At the DFT-PBEsol level, Au6CdZrSe6 (R3) shows a volume of the conventional unit cell (hexagonal axes) of 1018 Å³ and a number of atoms in the cell of 42.